Calculated properties

Compound, Space group, Method, Result
SrCaF4, R-3m, HSE06, computed smallest direct gap 9.24 eV; computed SOC-corrected band gap 9.04 eV
CsSbS2, P2_1/c, r²SCAN+rVV10 shifted to the HSE06 gap, principal refractive index at 589 nm (18° from a) 2.34; index of refraction along b at a wavelength of 589 nm 2.60; refractive index at 30° from [001] at a wavelength of 589 nm 2.81